With DFT (r2SCAN), we obtain for ScMg3 [#221] a cell volume (Z = 1) of 91.56 Å³. With r2SCAN+rVV10, we obtain for BaBiTeS2 [C2] a cell volume (Z = 8) of 1220 Å³. Calculations on Cr7MnO12 [#148] with PBE+U yield a cell volume (hexagonal axes) of 607.8 Å³ and a number of atoms in the cell of 60. With DFT (r2SCAN), we obtain for Ni4GeSi3 [#11] a cell volume of 196.0 Å³, a number of formula units Z of 2 and a volume per atom of 12.25 Å³. Calculations on Ba3In2O5Se [#123] with DFT (r2SCAN) yield a cell volume (11 atoms) of 209.1 Å³. With DFT (r2SCAN), we obtain for bismuth(III) oxide [#2] a cell volume (Z = 4) of 360.4 Å³. With r2SCAN+rVV10, we obtain for Ba2IrTaSe6 [#148] a cell volume (hexagonal axes, Z = 3) of 752.7 Å³. Calculations on C5H4IN2O2Rh [P21/c] with r2SCAN+rVV10 yield a cell volume (60 atoms) of 861.0 Å³ and a volume per atom of 14.35 Å³.